First-principles data

melt-quenched amorphous C₅₂H₃₇Si₁₁ (ρ = 1.723 g/cm³) by r2SCAN+rVV10 (remark: a learned potential made the glass) -> Young's modulus of elasticity 80.3 GPa, average atomic coordination 3.45, mean bond length 1.654 Å, formation energy per atom 0.168 eV per atom, mean normal stress (positive in compression) 1.4 GPa
iridium silicide Ir₃Si [I4/mcm] by DFT (r2SCAN) -> Young's modulus of elasticity 326 GPa, lateral contraction ratio ν 0.33, crystallographic density Dx 18.3 g/cc, bulk modulus 320 GPa, Pugh ratio (K/G) 2.62; vs measured: density 18.52 g/cm³ (SeTl type)
HgAg₂SiSe₄ [Pmn2₁] by hybrid DFT (HSE06) -> Young's modulus of elasticity 42.1 GPa, shear modulus of elasticity 16 GPa, B 48 GPa, universal elastic anisotropy index A^U 0.31
Sn₃Os₄Ru₄W₁₂Ta₄Ti₃ [Cmmm] by DFT (r2SCAN) -> Young's modulus of elasticity 354 GPa